DFT results

Compound	Symmetry	Theory	Highest Γ-point phonon frequency including LO-TO splitting [cm^-1]
Rb2ZrF6	P-3m1	B3LYP	570